Computed values

Formula; Symmetry; Functional; Result
In2GaBP3Sb; Amm2; r²SCAN0; "unit-cell volume (Z = 2) 350.7 Å³; volume per atom 21.92 Å³"
TiCrIr₂B₂; #189; r²SCAN; unit-cell volume (Z = 3) 203.0 Å³
WRu₃Co₂; #187; r²SCAN; "unit-cell volume 79.21 Å³; number of atoms in the cell 6"
ZrPtGa; #194; optB88-vdW; "unit-cell volume (6 atoms) 104.3 Å³; volume per atom 17.38 Å³"
CaAuBi; P63mc; r²SCAN; unit-cell volume (Z = 2) 157.1 Å³
Hg₃PSb; #25; GGA-PBE; unit-cell volume (5 atoms) 141.9 Å³
PdAl₂Si₂; #164; PET-OMat-S (machine-learned potential); "unit-cell volume 86.78 Å³; number of atoms in the cell 5"
Pd2InSb; Pmn21; GGA-PBEsol; unit-cell volume (8 atoms) 151.9 Å³
SrLaAsSe; #10; GGA-PBEsol; "unit-cell volume 234.3 Å³; number of formula units Z 2"
NiZrGeAs; #129; r²SCAN; "unit-cell volume 128.7 Å³; number of formula units Z 2"
Mg₁₁Ni₂Mn₇Ge₁₀O₄₀; #166; r²SCANh; "unit-cell volume (hexagonal axes) 2167 Å³; number of atoms in the cell 210; volume per atom 10.32 Å³"
Sn₃Pb₂S₂Se₃; #44; PET-OMat-S (machine-learned potential); "unit-cell volume 553.5 Å³; number of formula units Z 2"
MgZnO₂; #33; DFT-LDA; "unit-cell volume 186.3 Å³; number of formula units Z 4"
La₅Ge₃; #193; PET-OMat (a learned potential that was trained on PBE), at its own relaxed structure and not DFT's; "unit-cell volume 488.3 Å³; number of formula units Z 2; volume per atom 30.52 Å³"
ScZrP; Pnma; r²SCAN; unit-cell volume (12 atoms) 231.6 Å³
Sr₂MnS₃; #62; r²SCAN; "unit-cell volume (24 atoms) 578.6 Å³; volume per atom 24.11 Å³"
W2MoO9; Cmmm; GGA-PBE; unit-cell volume (24 atoms) 364.1 Å³
vacancy-ordered double perovskite cesium hexaiodotellurate; -; r²SCAN+D3; "unit-cell volume 1622 Å³; number of atoms in the cell 36"
PdNi₃Ge₂Si₂; #6; PET-OMat-S (machine-learned potential); unit-cell volume (Z = 1) 109.0 Å³
quaternary Heusler CrFeCoGe; F-43m; PET-OMat-S (machine-learned potential); unit-cell volume (Z = 4) 186.0 Å³
Gd₂BeB₂C₂; #65; r²SCAN; unit-cell volume (Z = 2) 184.2 Å³
Ta₂O₃(C₂O₄)₂; #65; r²SCAN+D4; "unit-cell volume 489.3 Å³; number of atoms in the cell 34"
B2 LiHg; -; r²SCAN; "unit-cell volume 35.62 Å³; number of formula units Z 1"
Ga₃AlN₄; #25; GGA-PBEsol; "unit-cell volume 89.10 Å³; number of formula units Z 1"
BaCaO₂; #62; r²SCAN+rVV10; "unit-cell volume 278.1 Å³; number of formula units Z 4; volume per atom 17.38 Å³"
Mn₃Pd₂Ni; #74; r²SCAN; "unit-cell volume 340.7 Å³; number of formula units Z 4"
BaCd₂Sb₂; #62; HSE06+D3; unit-cell volume (20 atoms) 598.0 Å³
In₂AlPSb₂; #119; GGA-PBEsol; unit-cell volume (12 atoms) 355.0 Å³
NaBiWMoO₈; #82; r²SCAN; unit-cell volume (24 atoms) 317.3 Å³
BiVF6; R-3; r²SCAN; "unit-cell volume (hexagonal axes, Z = 3) 358.4 Å³; volume per atom 14.93 Å³"
Mg3Co5B2; Pbam; r²SCAN; "unit-cell volume (20 atoms) 231.0 Å³; volume per atom 11.55 Å³"
HgLi₅; #187; GGA-PBEsol; unit-cell volume (6 atoms) 120.5 Å³